Formula; Symmetry; Theory; Result
Cr12SnSi3; Fm-3; GGA-PBEsol; "unit cell volume 747.4 Å³; number of formula units Z 4"
Y2InGe2; P4/mbm; optB86b-vdW; volume of the unit cell (10 atoms) 225.4 Å³
orthorhombic Ca2MnO3; Fddd; r²SCAN; conventional cell volume (Z = 16) 1222 Å³
monoclinic N5OU6; C2/m; r²SCAN; unit cell volume (Z = 2) 353.3 Å³
pyrite-type MnSe2; Pa-3; r2SCAN+rVV10; "unit cell volume 257.9 Å³; number of formula units Z 4"
triclinic Li8NiO24Ta7; P1; r²SCAN; unit cell volume (Z = 1) 397.6 Å³
monoclinic NbOS; Pm; r2SCAN+D3(BJ); "unit cell volume 100.2 Å³; number of atoms in the cell 6; volume per atom 16.70 Å³"
AgInSSe; I212121; GGA-PBE; "conventional cell volume 431.6 Å³; number of formula units Z 4"
rhombohedral potassium iodate; -; GGA-PBE; "volume of the unit cell (hexagonal axes) 286.1 Å³; number of atoms in the cell 15; volume per atom 19.07 Å³"
monoclinic tricalcium tellurate (Ca3TeO6); P21/c; GGA-PBEsol; volume of the conventional unit cell (20 atoms) 257.8 Å³
orthorhombic Ge3NiTm; Cmmm; r2SCAN+rVV10; volume of the conventional unit cell (Z = 4) 345.0 Å³
Au5SbS4; Cm; r2SCAN+rVV10; "unit cell volume 917.2 Å³; number of formula units Z 4; volume per atom 22.93 Å³"
Fe3Rh; P-6m2; r²SCAN; "cell volume V 50.88 Å³; number of formula units Z 1; volume per atom 12.72 Å³"
Y2SSeH2; P-3m1; r²SCAN; "unit cell volume 95.65 Å³; number of atoms in the cell 6"
Pd6PtIn; C2/m; r²SCAN; "volume of the conventional unit cell 247.2 Å³; number of formula units Z 2"
zinc-blende boron monophosphide; F-43m; LDA; "cell volume V 90.71 Å³; number of atoms in the cell 8"
rutile WO2; P42/mnm; r²SCAN; conventional cell volume (6 atoms) 65.95 Å³
tetragonal AgO6ScSn2; I-42m; GGA-PBEsol; volume of the conventional unit cell (Z = 2) 241.6 Å³
monoclinic F7Mn2; C2; r2SCAN+U; unit cell volume (36 atoms) 426.6 Å³
cubic SbSe4Tl3; I-43m; r2SCAN+rVV10; "unit-cell volume (Z = 2) 486.6 Å³; volume per atom 30.41 Å³"
trigonal CrMnTe2; P-3m1; GGA-PBEsol; volume of the unit cell (4 atoms) 83.29 Å³
tetragonal FeGa8Pr2; P4/mmm; GGA-PBE; "volume of the conventional unit cell 216.9 Å³; number of formula units Z 1"
monoclinic AsAu2Ca2P; Cm; TM; "volume of the conventional unit cell 256.5 Å³; number of formula units Z 2; volume per atom 21.38 Å³"
hexagonal B3Ir; P63/mmc; r²SCAN; "unit-cell volume 68.24 Å³; number of atoms in the cell 8"
orthorhombic Al2CoNb4Ni5; Amm2; GGA-PBEsol; volume of the conventional unit cell (24 atoms) 313.5 Å³
tetragonal GaGe2MgSr; I-4m2; PET-MAD-S 1.6 (machine-learned potential); "unit-cell volume 223.9 Å³; number of formula units Z 2"
c-trizirconium tetranitride; -; B3LYP; volume of the conventional unit cell (Z = 4) 320.9 Å³
orthorhombic diantimony pentoxide (Sb2O5); Pccn; HSE; volume of the unit cell (56 atoms) 689.4 Å³
RhPt2; Immm; GGA-PBE; "unit cell volume 90.52 Å³; number of atoms in the cell 6; volume per atom 15.09 Å³"
tetragonal MoSiW2; P42/mmc; PET-OMAD-S (machine-learned potential); unit cell volume (Z = 2) 116.8 Å³
monoclinic MgO4Zn3; Cm; r²SCAN; "cell volume 189.3 Å³; number of formula units Z 2; volume per atom 11.83 Å³"
monoclinic Au11BaNi; C2/m; r²SCAN; unit-cell volume (Z = 2) 497.4 Å³